Compound	Symmetry	Method	Theoretical band gap by G0W0, before the exciton [eV]
smithsonite (ZnCO3)	R-3c	G0W0@r²SCAN, before the exciton	6.90